Calculated properties

We ran r2SCAN on Bi3W2SbO12 (space group P1) and found that its energy above hull is 8 meV/atom, its cohesive energy is 5.13 eV/atom, its density is 8.69 g/cm³ and its formation energy with spin-orbit coupling is -1.745 eV/atom. When rhombohedral SrNiZn₂ (space group R3̄m) is calculated with r2SCAN, the mean Bader charge (Sr) is 1.35 e, the mean Bader charge (Ni) is -0.69 e and the mean Bader charge (Zn) is -0.33 e. When holes in triclinic La₂B₄O₉ (space group P1̄) is calculated with r2SCAN + spin-orbit coupling (remark: The holes are so heavy that they may hop rather than move in bands, which the calculation assumes), the Seebeck coefficient at 600 K (doping 1e+18 per cm³) is 781 μV/K, the Seebeck coefficient at 600 K (doping 1e+19 per cm³) is 583 μV/K, the Seebeck coefficient at 600 K (doping 1e+20 per cm³) is 384 μV/K and the Seebeck coefficient at 600 K (doping 1e+21 per cm³) is 184 μV/K. When monoclinic HfTeO₅ (space group C2/c) (at 300 kelvin) is calculated with r2SCAN, the median speed (heat carriers along the best direction) is 4.7 km/s and the median lifetime (heat carriers along the best direction) is 7.5 ps. When orthorhombic GaO (space group Pbca) is calculated with the Wannier-Mott model (on r2SCAN's masses and permittivity) (remark: by the Wannier-Mott model), the calculated binding energy of the exciton that the optical gap counts is 0.13 eV. When orthorhombic Sc₂Pt₄Si₃ (space group Cmce) is calculated with r2SCAN, the interband ε2 (0.5 eV) is 68, the interband ε2 (0.75 eV) is 31, the interband ε2 (1 eV) is 27, the interband ε2 (1.25 eV) is 29, the interband ε2 (1.5 eV) is 25 and the interband ε2 (2 eV) is 16. We ran r2SCAN+U on monoclinic Sr₂NiWO₆ (space group C2/m) and found that its field gradient Vzz (Sr) is -2.35 ×10²¹ V/m², its field gradient's asymmetry (Sr) is 0.53, its quadrupole coupling size (Sr) is 17.4 MHz, its highest NQR line (Sr) is 2.83 MHz, its field gradient Vzz (Ni) is -0.195 ×10²¹ V/m² and its field gradient's asymmetry (Ni) is 0.01. When orthorhombic Ti₄VIr₃ (space group Pmmm) is calculated with r2SCAN, the mean spins with what they induce (V) is 0.44 μB. We ran r2SCAN+rVV10 on trigonal Mo₃SSe₃Te₂ (space group P3m1) (fixed Zr₃SSe₃Te₂ cell) and found that its net moment is 0.68 μB/atom. We ran r2SCAN+rVV10 on triclinic C₁₆H₁₄N₂NiO₅ (space group P1̄) and found that its electron mass (at 2° from a) is 1.8 m_e and its electron mass (at 11° from the normal to the ab plane) is 23 m_e. When tetragonal Zr₄Zn₂O (space group P4/mmm) is calculated with r2SCAN, the density is 7.00 g/cm³, the energy above competing phases is 55 meV/atom, the cohesive energy is 5.07 eV/atom and the states at Fermi level is 0.55 per eV per atom. When CdZnS2 (space group P-4m2) (+1.6% biaxial strain in the (110) plane, other dimensions held) is calculated with vdW-DF-cx, the calculated band gap is 1.42 eV.